| Compound | Symmetry | Method | Remark | Total magnetic moment per atom [Bohr magnetons per atom] |
|---|---|---|---|---|
| CuCrHfS4 | P21/m | r²SCAN | - | 0.4 |
| MnAc2N4 | P21/m, monoclinic | r²SCAN | - | 0.1 |
| Cu4Pb3Ge | I4/mmm | r²SCAN | - | 0.0 |
| Mn5MoSc2B2 | P4/mbm, tetragonal | r²SCAN | - | 1.0 |
| ZnAu3Na2 | R-3m, rhombohedral | r2SCAN+rVV10 | - | 0.0 |
| Mo3Ni2O8 | P63mc, hexagonal | rVV10 | - | 0.3 |
| V5Ge3 | I4/mcm | r²SCAN | in its own antiferromagnetic order | 0.0 |
| Ga5PdRu4 | P4/mmm, tetragonal | r²SCAN | - | 0.0 |
| Fe2V4Hf3 | P-1, triclinic | r²SCAN | - | 0.0 |
| Yb2O2S | P-3m1, trigonal | r²SCAN | - | 0.0 |
| Co2SbBr8 | C2/m, monoclinic | r2SCAN+U+rVV10 | - | 0.0 |
| Hg2In4P5Se | Cm | r2SCAN+rVV10 | - | 0.0 |